First-principles data

TaFrN2 (space group I-42d) | r2SCAN | energy above hull (E_hull) 0.0 meV/atom | density ρ 8.12 g/cm^3 | ΔE_f with SOC -1.082 eV per atom
Ga3CoSc3 (space group C2/m) | r2SCAN | density ρ 5.24 g/cm^3
Th3P4-type Nd3S4 | r2SCAN (remark: without LO-TO splitting) | highest Γ-point phonon frequency 286 cm-1
LiI (space group P63mc) | HSE06+BSE | E_b (lowest direct exciton) 0.548 eV | energy of the lowest optically active exciton 4.856 eV | refractive index n at 589 nm with electron-hole interaction 2.035 [experimental value: LiI (Fm-3m): refractive index 1.96 (at 470 nm, Eu-activated)]
CuLiO2 (space group C2/m), temperature: 300 | r2SCAN+U | r2SCAN+U Boltzmann-transport lattice thermal conductivity κ_l along the highest-κ direction at 300 K 33.09 W m-1 K-1 | κ_l,avg (300 K, isotopically pure, BTE, r²SCAN+U) 15.67 W m-1 K-1 | four-phonon scattering fraction for heat-carrying modes at 300 K from the Boltzmann transport equation with r2SCAN+U 15.3 % | r2SCAN+U BTE phonon MFP at 50% thermal conductivity accumulation at 300 K 15.5 nm | lattice thermal conductivity along the a axis at 300 K from the Boltzmann transport equation with r2SCAN+U 6.10 W m-1 K-1 | lattice thermal conductivity along the b axis at 300 K (BTE, r2SCAN+U) 33.09 W m-1 K-1
amorphous Ga8Te80S12 | r2SCAN+rVV10 (remark: a learned potential made the glass; the alloy has partly unmixed) | density ρ 5.41 g/cm^3
CoMn3Si4 (space group R3), double counting: fixed, bands: pbesol, kelvin: 600 | PBEsol+DMFT at 600 K with a fixed double counting | magnetic-ion contribution to the states at the poorer edge of the DMFT gap (0 if there is no gap or a wide band sets it) 0.00 %
Mo2(PO4)3 (space group P1) | r2SCAN+U | shear modulus 36.9 GPa | E 89.7 GPa | Poisson's ratio 0.22 | density ρ 3.35 g/cm^3 | bulk modulus of elasticity 51.6 GPa | A_U 2.4
SrZn3Al4 (space group P4/mmm) | r2SCAN | shear modulus 45.5 GPa | E 111 GPa | Poisson's ratio 0.22 | density ρ 4.23 g/cm^3 | bulk modulus of elasticity 67.3 GPa | A_U 0.15
TaInO4 (space group Cmmm), uniaxial strain ε = +2% along [100] | r2SCAN | lowest optical phonon frequency at Γ (imaginary shown as negative) 64.16 cm-1 | isotropic average of the lattice thermal conductivity tensor at 300 K 18.05 W m-1 K-1 | mean κ_lat of the monoisotopic crystal at T = 300 K 18.07 W m-1 K-1
Ga3PtTa2 (space group R-3m) | WC | near-Fermi-level density of states (DOS, window half-width ≈ 0.2 eV) 0.396 states/eV per atom
RuY6Te2 (space group P-62m) | r2SCAN+rVV10 | 11 component of the elastic stiffness tensor in Voigt notation 91.7 GPa | 12 component of the elastic stiffness tensor in Voigt notation 64.4 GPa | 13 component of the elastic stiffness tensor in Voigt notation 39.7 GPa | 33 component of the elastic stiffness tensor in Voigt notation 108 GPa | 44 component of the elastic stiffness tensor in Voigt notation 50.7 GPa